DFT results

Compound & Space group & System & Functional & Result \\
\hline
trigonal N6Zr5 & P-3m1 & (0001) facet & r²SCAN & vacuum work function 5.31 eV \\
tetragonal Ag2Ba3Mg & P4/mmm & - & PBEsol & lowest zone-center optical phonon frequency (negative if imaginary) 39.41 cm-1 \\
orthorhombic HfMg6Y & Cmmm & - & r²SCAN & D(E_F) 0.43 per eV per atom \\
cubic GaMn4Nb & F-43m & - & r²SCAN & unscreened free-carrier plasma energy ħω_p 2.49 eV; energy of the lowest-lying plasmon 16.82 eV; −ε_1/ε_2 at 633 nm 0.15; solar absorptance of an opaque sample 37 %; visible light transmittance of a 10 nm film 15 %; average interband ε₂ between 800 and 2500 nm 51 \\